DFT results

At the GAM level, rhombohedral Co6 Hf7 (R-3m, rhombohedral) shows an atomic volume of 16.1 Å3/atom.